First-principles data

formula; space group; method; result
NaLiBa2Br6; P21/c; r2SCAN+rVV10; "m*_DOS (electrons) 0.34 m_0; conduction-band effective DOS at 300 K 5e+18 cm^-3; ΔE to next CB 0.27 eV; hole effective mass 2.2 m_0; hole density-of-states effective mass 2.2 m_0; Nv at 300 K 8.4e+19 cm^-3"
Mg2PuOsO8; Cmmm; r²SCAN; "m*_DOS (electrons) 2.7 m_0; conduction-band effective DOS at 300 K 1.1e+20 cm^-3; splitting between the lowest CB and the next like-spin CB 0.27 eV; hole effective mass 3.0 m_0; hole density-of-states effective mass 4.3 m_0; Nv at 300 K 2.2e+20 cm^-3"
RaCa2(CO3)2F2; #63; r²SCAN; "m*_DOS (electrons) 2.0 m_0; conduction-band effective DOS at 300 K 7.3e+19 cm^-3; ΔE to next CB 0.34 eV; hole effective mass 4.4 m_0; hole density-of-states effective mass 6.2 m_0; Nv at 300 K 3.8e+20 cm^-3"
CsCeHgBr6; #149; r2SCAN+rVV10; "m*_DOS (electrons) 0.73 m_0; conduction-band effective DOS at 300 K 1.6e+19 cm^-3; splitting between the lowest CB and the next like-spin CB 0.31 eV; spin splitting between the conduction band edges 0.03 eV; hole density-of-states effective mass 22 m_0; Nv at 300 K 2.6e+21 cm^-3"
Tl2Ba4O6(CO3); #8; r²SCAN; "m*_DOS (electrons) 0.67 m_0; conduction-band effective DOS at 300 K 1.4e+19 cm^-3; ΔE to next CB 0.98 eV; hole effective mass 3.0 m_0; hole density-of-states effective mass 3.3 m_0; Nv at 300 K 1.5e+20 cm^-3"
YInSnBr6; #149; r2SCAN+rVV10; "m*_DOS (electrons) 3.1 m_0; conduction-band effective DOS at 300 K 1.4e+20 cm^-3; ΔE to next CB 0.00 eV; hole effective mass 1.2 m_0; hole density-of-states effective mass 1.4 m_0; Nv at 300 K 4.3e+19 cm^-3"
NaPrFeH6; #156; r²SCAN; "m*_DOS (electrons) 1.6 m_0; conduction-band effective DOS at 300 K 5.1e+19 cm^-3; ΔE to next CB 1.22 eV; hole effective mass 9.2 m_0; hole density-of-states effective mass 23 m_0; Nv at 300 K 2.7e+21 cm^-3"
Mg2SnSiN4; #121; r²SCAN; "m*_DOS (electrons) 0.26 m_0; conduction-band effective DOS at 300 K 3.3e+18 cm^-3; ΔE to next CB 1.01 eV; hole effective mass 1.5 m_0; hole density-of-states effective mass 4.3 m_0; Nv at 300 K 2.2e+20 cm^-3"
Cs2SiTe4; #12; r2SCAN+rVV10; "m*_DOS (electrons) 1.0 m_0; conduction-band effective DOS at 300 K 2.5e+19 cm^-3; ΔE to next CB 0.30 eV; hole effective mass 0.86 m_0; hole density-of-states effective mass 1.8 m_0; Nv at 300 K 5.9e+19 cm^-3"
RbNaTcO4; #82; r²SCAN; "m*_DOS (electrons) 2.3 m_0; conduction-band effective DOS at 300 K 8.9e+19 cm^-3; splitting between the lowest CB and the next like-spin CB 1.78 eV; spin splitting between the conduction band edges 0.40 eV; hole effective mass 14 m_0; hole density-of-states effective mass 10 m_0"
TlSrAlF6; #74; r²SCAN; "m*_DOS (electrons) 1.7 m_0; conduction-band effective DOS at 300 K 5.5e+19 cm^-3; ΔE to next CB 0.64 eV; hole effective mass 4.1 m_0; hole density-of-states effective mass 6.6 m_0; Nv at 300 K 4.2e+20 cm^-3"
La2WC3; #64; r²SCAN; "m*_DOS (electrons) 0.42 m_0; conduction-band effective DOS at 300 K 6.8e+18 cm^-3; ΔE to next CB 0.27 eV; hole effective mass 0.65 m_0; hole density-of-states effective mass 1.0 m_0; Nv at 300 K 2.7e+19 cm^-3"
CsLiBr2; #129; r2SCAN+rVV10; "m*_DOS (electrons) 0.36 m_0; conduction-band effective DOS at 300 K 5.5e+18 cm^-3; ΔE to next CB 0.34 eV; hole effective mass 0.89 m_0; hole density-of-states effective mass 4.3 m_0; Nv at 300 K 2.2e+20 cm^-3"
Sr2Zr7O16; #148; r²SCAN; "m*_DOS (electrons) 11 m_0; conduction-band effective DOS at 300 K 9.2e+20 cm^-3; ΔE to next CB 0.01 eV; hole effective mass 3.7 m_0; hole density-of-states effective mass 4.1 m_0; Nv at 300 K 2.1e+20 cm^-3"
C28H24N2O4S2; P-1; r2SCAN+rVV10; "m*_DOS (electrons) 6.5 m_0; conduction-band effective DOS at 300 K 4.1e+20 cm^-3; ΔE to next CB 0.53 eV; hole effective mass 3.2 m_0; hole density-of-states effective mass 8.1 m_0; Nv at 300 K 5.7e+20 cm^-3"
Bi3SeBr7; #156; r2SCAN+rVV10; "m*_DOS (electrons) 0.68 m_0; conduction-band effective DOS at 300 K 1.4e+19 cm^-3; ΔE to next CB 0.51 eV; hole effective mass 3.4 m_0; hole density-of-states effective mass 7.7 m_0; Nv at 300 K 5.3e+20 cm^-3"
Cu2CdSnSeS3; #8; r²SCAN; "m*_DOS (electrons) 0.075 m_0; conduction-band effective DOS at 300 K 5.1e+17 cm^-3; ΔE to next CB 1.92 eV; hole effective mass 0.97 m_0; hole density-of-states effective mass 2.1 m_0; Nv at 300 K 7.8e+19 cm^-3"
CsTl4Br5; #71; r2SCAN+rVV10; "m*_DOS (electrons) 0.83 m_0; conduction-band effective DOS at 300 K 1.9e+19 cm^-3; ΔE to next CB 0.17 eV; hole effective mass 0.85 m_0; hole density-of-states effective mass 1.4 m_0; Nv at 300 K 4.3e+19 cm^-3"
double perovskite Ba2HoSbO6; -; r²SCAN; "m*_DOS (electrons) 0.40 m_0; conduction-band effective DOS at 300 K 6.3e+18 cm^-3; ΔE to next CB 0.63 eV; hole effective mass 2.2 m_0; hole density-of-states effective mass 7.2 m_0; Nv at 300 K 4.9e+20 cm^-3"
Cu6MnTaSe8; F-43m; r²SCAN; "m*_DOS (electrons) 6.2 m_0; conduction-band effective DOS at 300 K 3.9e+20 cm^-3; splitting between the lowest CB and the next like-spin CB 0.00 eV; hole effective mass 1.1 m_0; hole density-of-states effective mass 3.0 m_0; Nv at 300 K 1.3e+20 cm^-3"
Zr6CBr12; R-3; r2SCAN+rVV10; "m*_DOS (electrons) 5.0 m_0; conduction-band effective DOS at 300 K 2.8e+20 cm^-3; ΔE to next CB 0.05 eV; hole effective mass 2.4 m_0; hole density-of-states effective mass 6.8 m_0; Nv at 300 K 4.5e+20 cm^-3"
Rb3NbTe3Se; R3m; r2SCAN+rVV10; "m*_DOS (electrons) 1.8 m_0; conduction-band effective DOS at 300 K 6.2e+19 cm^-3; ΔE to next CB 0.00 eV; hole effective mass 0.94 m_0; hole density-of-states effective mass 0.99 m_0; Nv at 300 K 2.5e+19 cm^-3"
Li3Sc2VO6; P-1; r2SCAN+U; "m*_DOS (electrons) 3.1 m_0; conduction-band effective DOS at 300 K 1.4e+20 cm^-3; splitting between the lowest CB and the next like-spin CB 0.99 eV; hole effective mass 6.6 m_0; hole density-of-states effective mass 11 m_0; Nv at 300 K 8.6e+20 cm^-3"
ilmenite-type NaNbO3; R-3; r²SCAN; "m*_DOS (electrons) 7.4 m_0; conduction-band effective DOS at 300 K 5.1e+20 cm^-3; ΔE to next CB 0.20 eV; hole effective mass 4.6 m_0; hole density-of-states effective mass 17 m_0; Nv at 300 K 1.7e+21 cm^-3"